Calculated properties

According to r2SCAN+rVV10, Co2TeSe (P-6m2) has a volume of the unit cell (4 atoms) of 68.20 Å³.
According to optB88-vdW, hexagonal BaZrAs$_{2}$ (P6$_{3}$/mmc) has a volume of the conventional unit cell (Z = 2) of 219.0 Å³.
According to r2SCAN meta-GGA, tetragonal SrLa$_{2}$Si$_{2}$ (P4/mbm) has a unit cell volume (10 atoms) of 291.5 Å³ and a volume per atom of 29.15 Å³.
At the DFT (PBEsol) level, TlSbCl6 (C2/m) shows a unit cell volume of 501.2 Å³, a number of formula units Z of 2 and a volume per atom of 31.33 Å³.
According to PET-OMat-S (machine-learned potential), Sc3MnC3 (Cmcm) has a unit cell volume (28 atoms) of 368.0 Å³.
According to r2SCAN meta-GGA, trigonal MgNi$_{3}$In$_{2}$ (P-3m1) has a volume of the conventional unit cell of 87.72 Å³, a number of formula units Z of 1 and a volume per atom of 14.62 Å³.
According to r2SCAN meta-GGA, orthorhombic Li$_{2}$CuAsO$_{4}$ (Pmn2$_{1}$) has a cell volume V of 173.9 Å³ and a number of formula units Z of 2.
According to MACE-MPA-0 (machine-learned potential), Ti4Si2SnPb (P2/m) has a unit cell volume (Z = 1) of 151.5 Å³ and a volume per atom of 18.94 Å³.